Calculated properties

Calculations on a dilute solid solution of nickel in ThSi2-type YSi$_{2}$ (I4$_{1}$/amd) with DFT (r2SCAN) (remark: it replaces Si) yield a solution energy at the solubility limit of -0.70 eV and a volume difference relative to the pure host of -9.1 Å³ per solute atom. With DFT (r2SCAN), we obtain for WZn7 (Fm-3m) a d$_{NN}$(W–Zn) of 2.72 Å and a Zn–Zn nearest-neighbor distance of 2.72 Å. Calculations on Si substituting for P (site 3 of 3) in Ga2Al4P3As3 (Cm) (1 in 6) with DFT (r2SCAN) yield a lattice parameter a of 20.51 Å, a cell length b of 3.960 Å, a c of 6.841 Å, an average bond length at the dopant site (4 nearest neighbors) of 2.429 Å and a per-atom volume change ΔV/V$_{0}$ of 1.154 %. With DFT (r2SCAN), we obtain for SbP$_{4}$O$_{12}$ (P-1) an effective mass of conduction electrons along a direction inclined 10° to the reciprocal lattice vector a* of 1.4 m0, an effective electron mass at 19° to the c direction of 2.8 m0 and an electron effective mass m* along a direction tilted 24° from the reciprocal axis b* of 5.7 m0. With DFT (r2SCAN), we obtain for RbNiUS4 (P21/m) an average Bader volume of Rb of 27.8 Å³, an average Bader volume of Ni of 11.8 Å³, an average Bader volume of U of 18.6 Å³ and an average Bader volume of S of 27.3 Å³. With DFT (r2SCAN), we obtain for Ca$_{4}$P$_{6}$O$_{19}$ (P-1) a formation energy from the elements of -2.83 eV/atom. Calculations on EuGe2-type BaSi$_{2}$ ([0001], [1-100] shear strain component = +5.4%) with DFT (r2SCAN) yield a lowest zone-center optical phonon frequency (negative if imaginary) of 112.6 1/cm, a λ$_{ep}$ of 0.366 and a mean free path of electrons at room temperature of 8.667 nm. With r²SCAN+rVV10, we obtain for In$_{2}$VTe$_{4}$ (P-3m1) a log-log slope of magnetic moment versus volume of 0.12 and an incompressibility K of 28.5 GPa.